| Crystal | Symmetry | Functional | Remark | Total magnetic moment [μB/formula unit] |
|---|---|---|---|---|
| Pd8In2Te | P4/mmm | r²SCAN | - | 0.00 |
| huntite (CaMg3C4O12) | - | GGA-PBE | - | 0.00 |
| tetragonal Fe2MnBGe | I4/mcm, no. 140 | GGA-PBE | another spin order may be lower | 5.43 |
| Ba15SrBi8Al8O48 | R3m | r²SCAN | - | 0.00 |